Calculated properties

| compound | symmetry | system | method | remark | result |
|---|---|---|---|---|---|
| CaMg2F6 | C2/m | electrons | r2SCAN+SOC | - | peak relaxation-time-normalized power factor at 300 K 3.2 ×10¹⁰ W/(m K² s); peak relaxation-time-normalized power factor at 600 K 9.0 ×10¹⁰ W/(m K² s); peak relaxation-time-normalized power factor at 900 K 16 ×10¹⁰ W/(m K² s) |
| Cd₃HgTe₄ | #121 | holes | HSE06+SOC | - | peak relaxation-time-normalized power factor at 300 K 5.4 ×10¹⁰ W/(m K² s); peak relaxation-time-normalized power factor at 600 K 15 ×10¹⁰ W/(m K² s); peak relaxation-time-normalized power factor at 900 K 29 ×10¹⁰ W/(m K² s) |
| MgHg2CdSe4 | I-42m | electrons | r2SCAN+SOC | The undoped crystal's own electrons and holes change the coefficient by 10 μV/K or more up to 10¹⁸ per cm³ at 900 K, and the second set's often at heavier doping and lower temperature too. Those values hang on the gap, and on giving electrons and holes the same relaxation time. r2SCAN usually makes a gap too narrow. HSE06 gives these bands a gap of 1.03 eV | peak relaxation-time-normalized power factor at 300 K 1.1 ×10¹⁰ W/(m K² s); peak relaxation-time-normalized power factor at 600 K 2.9 ×10¹⁰ W/(m K² s); peak relaxation-time-normalized power factor at 900 K 5.4 ×10¹⁰ W/(m K² s) |
| Mg₂Ca₂GeSi | #99 | holes | r2SCAN+SOC | The undoped crystal's own electrons and holes change the coefficient by 10 μV/K or more up to 10¹⁸ per cm³ at 300 K, up to 10¹⁹ at 600 K and up to 10²⁰ at 900 K, and the second set's often at heavier doping and lower temperature too. Those values hang on the gap, and on giving electrons and holes the same relaxation time. r2SCAN usually makes a gap too narrow. HSE06 gives these bands a gap of 0.45 eV | peak relaxation-time-normalized power factor at 300 K 21 ×10¹⁰ W/(m K² s); peak relaxation-time-normalized power factor at 600 K 45 ×10¹⁰ W/(m K² s); peak relaxation-time-normalized power factor at 900 K 62 ×10¹⁰ W/(m K² s) |
| rocksaline MoMgN₂ | - | holes | HSE06+SOC | - | peak relaxation-time-normalized power factor at 300 K 3.2 ×10¹⁰ W/(m K² s); peak relaxation-time-normalized power factor at 600 K 9.2 ×10¹⁰ W/(m K² s); peak relaxation-time-normalized power factor at 900 K 16 ×10¹⁰ W/(m K² s) |
| HgAg₂SiO₄ | #42 | holes | r2SCAN+SOC | The undoped crystal's own electrons and holes change the coefficient by 10 μV/K or more up to 10²⁰ per cm³ at 300 K, up to 10²¹ at 600 K and up to 10²¹ at 900 K, and the second set's often at heavier doping and lower temperature too. Those values, of which some even have their sign reversed, hang on the gap, and on giving electrons and holes the same relaxation time. r2SCAN usually makes a gap too narrow. HSE06 gives these bands a gap of 1.09 eV | peak relaxation-time-normalized power factor at 300 K 14 ×10¹⁰ W/(m K² s); peak relaxation-time-normalized power factor at 600 K 22 ×10¹⁰ W/(m K² s); peak relaxation-time-normalized power factor at 900 K 14 ×10¹⁰ W/(m K² s) |
| CaSbAsO₆ | #163 | holes | r2SCAN+SOC | The holes are so heavy that they may hop rather than move in bands, which the calculation assumes | peak relaxation-time-normalized power factor at 300 K 14 ×10¹⁰ W/(m K² s) |
| Nb₈Cu₂O₂₁ | #12 | electron carriers | r2SCAN+SOC | The undoped crystal's own electrons and holes change the coefficient by 10 μV/K or more up to 10¹⁹ per cm³ at 900 K, and the second set's often at heavier doping and lower temperature too. Those values hang on the gap, and on giving electrons and holes the same relaxation time. r2SCAN usually makes a gap too narrow. HSE06 gives these bands a gap of 2.09 eV | peak relaxation-time-normalized power factor at 300 K 11 ×10¹⁰ W/(m K² s); peak relaxation-time-normalized power factor at 600 K 13 ×10¹⁰ W/(m K² s); peak relaxation-time-normalized power factor at 900 K 13 ×10¹⁰ W/(m K² s) |
| high-temperature BaSiO₃ | - | holes | r2SCAN+SOC | The holes are so heavy that they may hop rather than move in bands, which the calculation assumes | peak relaxation-time-normalized power factor at 300 K 12 ×10¹⁰ W/(m K² s); peak relaxation-time-normalized power factor at 600 K 17 ×10¹⁰ W/(m K² s); peak relaxation-time-normalized power factor at 900 K 16 ×10¹⁰ W/(m K² s) |
| MgLiAsO₄ | #62 | electron carriers | r2SCAN+SOC | - | peak relaxation-time-normalized power factor at 300 K 2.9 ×10¹⁰ W/(m K² s); peak relaxation-time-normalized power factor at 600 K 8.2 ×10¹⁰ W/(m K² s); peak relaxation-time-normalized power factor at 900 K 15 ×10¹⁰ W/(m K² s) |
| TiGeTe4 | Cmc21 | holes | HSE06+SOC | - | peak relaxation-time-normalized power factor at 300 K 5.8 ×10¹⁰ W/(m K² s); peak relaxation-time-normalized power factor at 600 K 16 ×10¹⁰ W/(m K² s); peak relaxation-time-normalized power factor at 900 K 25 ×10¹⁰ W/(m K² s) |
| Sb₃O₄Cl | #13 | electron carriers | r2SCAN+SOC | - | peak relaxation-time-normalized power factor at 300 K 8.4 ×10¹⁰ W/(m K² s); peak relaxation-time-normalized power factor at 600 K 22 ×10¹⁰ W/(m K² s); peak relaxation-time-normalized power factor at 900 K 32 ×10¹⁰ W/(m K² s) |
| PrKO₂ | #166 | electron carriers | HSE06 | - | peak relaxation-time-normalized power factor at 300 K 11 ×10¹⁰ W/(m K² s); peak relaxation-time-normalized power factor at 600 K 32 ×10¹⁰ W/(m K² s); peak relaxation-time-normalized power factor at 900 K 60 ×10¹⁰ W/(m K² s) |
| AuLiF₄ | #15 | electron carriers | r2SCAN+SOC | - | peak relaxation-time-normalized power factor at 300 K 25 ×10¹⁰ W/(m K² s); peak relaxation-time-normalized power factor at 600 K 31 ×10¹⁰ W/(m K² s); peak relaxation-time-normalized power factor at 900 K 30 ×10¹⁰ W/(m K² s) |
| BiNa₃O₄ | #13 | electron carriers | HSE06+SOC | - | peak relaxation-time-normalized power factor at 300 K 2.6 ×10¹⁰ W/(m K² s); peak relaxation-time-normalized power factor at 600 K 7.2 ×10¹⁰ W/(m K² s); peak relaxation-time-normalized power factor at 900 K 13 ×10¹⁰ W/(m K² s) |
| BaLaAuTe2Se | Cmcm | holes | r2SCAN+SOC | The undoped crystal's own electrons and holes change the coefficient by 10 μV/K or more up to 10¹⁸ per cm³ at 900 K, and the second set's often at heavier doping and lower temperature too. Those values hang on the gap, and on giving electrons and holes the same relaxation time. r2SCAN usually makes a gap too narrow. HSE06 gives these bands a gap of 1.31 eV | maximum PF/τ at 300 K with a Seebeck coefficient of at least 100 μV/K in magnitude 3.3 ×10¹⁰ W/(m K² s) |
| MgS₂ | #205 | holes | HSE06+SOC | - | peak relaxation-time-normalized power factor at 300 K 22 ×10¹⁰ W/(m K² s); peak relaxation-time-normalized power factor at 600 K 49 ×10¹⁰ W/(m K² s); peak relaxation-time-normalized power factor at 900 K 72 ×10¹⁰ W/(m K² s) |
| BaLa2MgO5 | Immm | holes | r2SCAN+SOC | - | peak relaxation-time-normalized power factor at 300 K 16 ×10¹⁰ W/(m K² s); peak relaxation-time-normalized power factor at 600 K 25 ×10¹⁰ W/(m K² s); peak relaxation-time-normalized power factor at 900 K 27 ×10¹⁰ W/(m K² s) |
| rutile SnO2 | P42/mnm | electrons | r2SCAN+SOC | - | peak relaxation-time-normalized power factor at 300 K 1.9 ×10¹⁰ W/(m K² s); peak relaxation-time-normalized power factor at 600 K 5.4 ×10¹⁰ W/(m K² s); peak relaxation-time-normalized power factor at 900 K 9.7 ×10¹⁰ W/(m K² s) |
| Li₇Ge₂ | #65 | electron carriers | r2SCAN+SOC | The undoped crystal's own electrons and holes change the coefficient by 10 μV/K or more up to 10²¹ per cm³ at 300 K, up to 10²¹ at 600 K and up to 10²¹ at 900 K, and the second set's often at heavier doping and lower temperature too. Those values hang on the overlap, and on giving electrons and holes the same relaxation time. r2SCAN can close a real gap. HSE06 gives these bands no gap | peak relaxation-time-normalized power factor at 300 K 0.29 ×10¹⁰ W/(m K² s); peak relaxation-time-normalized power factor at 600 K 1.1 ×10¹⁰ W/(m K² s); peak relaxation-time-normalized power factor at 900 K 1.4 ×10¹⁰ W/(m K² s) |
| Ge₃Te₂Se | #59 | holes | HSE06+SOC | - | maximum PF/τ at 300 K with a Seebeck coefficient of at least 100 μV/K in magnitude 9.4 ×10¹⁰ W/(m K² s); maximum PF/τ at 600 K with a Seebeck coefficient of at least 100 μV/K in magnitude 64 ×10¹⁰ W/(m K² s) |
| AgMoO3F | P21/m | electrons | HSE06+SOC | - | peak relaxation-time-normalized power factor at 300 K 13 ×10¹⁰ W/(m K² s); peak relaxation-time-normalized power factor at 600 K 30 ×10¹⁰ W/(m K² s); peak relaxation-time-normalized power factor at 900 K 33 ×10¹⁰ W/(m K² s) |
| LaPdSbO6 | P312 | electrons | HSE06+SOC | - | peak relaxation-time-normalized power factor at 300 K 14 ×10¹⁰ W/(m K² s); peak relaxation-time-normalized power factor at 600 K 28 ×10¹⁰ W/(m K² s); peak relaxation-time-normalized power factor at 900 K 31 ×10¹⁰ W/(m K² s) |
| MgTiF6 | R-3 | holes | r2SCAN+SOC | The holes are so heavy that they may hop rather than move in bands, which the calculation assumes | peak relaxation-time-normalized power factor at 300 K 24 ×10¹⁰ W/(m K² s); peak relaxation-time-normalized power factor at 600 K 29 ×10¹⁰ W/(m K² s); peak relaxation-time-normalized power factor at 900 K 30 ×10¹⁰ W/(m K² s) |